According to r2SCAN-L, Al1 Cu1 Nb1 Ru1 in F-43m has a unit-cell volume of 232.8 Å³ and a number of atoms in the cell of 16.
At the MACE-MPA-0 (machine-learned potential) level, Cu6 Pd1 Zn1 in P4/mmm shows a unit-cell volume (8 atoms) of 101.7 Å³.
At the r²SCAN level, La4C in Pm-3m shows a unit-cell volume of 155.5 Å³ and a number of atoms in the cell of 5.
At the r²SCAN level, Ga4 P3 Sb1 in P-43m shows a unit-cell volume of 177.8 Å³ and a number of atoms in the cell of 8.
At the MACE-MPA-0 (machine-learned potential) level, SiGe7 in P-43m shows a unit-cell volume of 183.1 Å³ and a number of formula units Z of 1.
According to r²SCAN, Zr3Rh2Pt in P4/mmm has a unit-cell volume of 108.0 Å³ and a number of formula units Z of 1.
According to r²SCAN, Hf1 Mg3 Rh4 in P4/mmm has a unit-cell volume of 122.2 Å³ and a number of formula units Z of 1.
At the r²SCAN level, Ag2 Ga1 In8 in C2/m shows a unit-cell volume of 539.0 Å³ and a number of atoms in the cell of 22.
At the PET-OMAD-S (machine-learned potential) level, RhAuPb4 in I422 shows a unit-cell volume (12 atoms) of 280.5 Å³.
At the PET-MAD-S 1.6 (machine-learned potential) level, N2 Ti1 Zr1 in P-6m2 shows a unit-cell volume of 43.15 Å³ and a number of formula units Z of 1.
At the r2SCAN+D3(BJ)+SOC level, Mg2NbPd3 in P4/mmm shows a unit-cell volume (Z = 1) of 92.51 Å³ and a volume per atom of 15.42 Å³.
According to GFN1-xTB (tight binding), titanium diselenide (TiSe2) in Fd-3m has a unit-cell volume of 1002 Å³ and a number of formula units Z of 16.